Computed values

Within r2SCAN meta-GGA, NbWAl6 (No. 123) is found to have a states at the Fermi level per eV per atom of its element (Nb 4d) of 0.41, a states at the Fermi level per eV per atom of its element (W 5d) of 1.26 and a states at the Fermi level per eV per atom of its element (Al 3p) of 0.12.
GaBP2 (No. 115) ([001] axis strained uniaxially by -1%) was studied in DFT (PBEsol), where its lowest optical phonon at the zone centre (negative if imaginary) equals 160.8 cm⁻¹, its mean lattice thermal conductivity at 300 K equals 80.64 W/(m K), its lattice thermal conductivity across the c axis at 300 K equals 89.26 W/(m K), its lattice thermal conductivity along the c axis at 300 K equals 63.40 W/(m K) and its mean lattice thermal conductivity at 300 K with a single isotope of each element equals 88.24 W/(m K).
The Zn(In)–C(P) complex in zinc-blende indium phosphide (No. 216) was studied in r2SCAN meta-GGA, where its metastable transition level above valence band (+1/0) equals -0.19 eV.
Within r2SCAN+rVV10, La5CTe4 (No. 79) is found to have a field gradient Vzz (C) of 1.19 ×10²¹ V/m², a field gradient's asymmetry (C) of 0.00, a field gradient Vzz (Te) of -3.87 ×10²¹ V/m² and a field gradient's asymmetry (Te) of 0.95.
Zr2In3 (P4/m) was studied in r2SCAN meta-GGA (remark: metallic, and in good metals electrons carry most of the heat), where its bulk over shear modulus equals 1.72, its longitudinal sound speed equals 4.59 km/s, its transverse sound speed equals 2.63 km/s, its mean sound speed equals 2.92 km/s, its Debye temperature equals 309 K and its minimum lattice thermal conductivity equals 0.69 W/(m K).
The (001) surface of Sr2GeO4 (P21/c) (ending in SrO over O, from the bulk band edges) was studied in r2SCAN meta-GGA, where its surface ionization energy equals 4.68 eV.
Within DFT (PBEsol), BaZnSi (No. 194) (+2.4% equibiaxial strain in (10-10)) is found to have a density of states within about 0.2 eV of the Fermi level of 0.378 states/eV per atom, an energy relative to the unstrained cell of 8.758 meV/atom and a mean in-plane stress, positive in tension of 2.222 GPa.
NiTi(BO3)2(10-14) surface (No. 148) was studied in r2SCAN+U, where its surface energy equals 0.97 J/m2.